DFT results

Calculations on MgWMoO4 (space group Ima2) with r2SCAN+U yield a heat of formation of -2.12 eV per atom. With DFT (PBEsol), we obtain for zinc-blende LiI (space group F-43m) a birefringence (ne − no) of 0.000.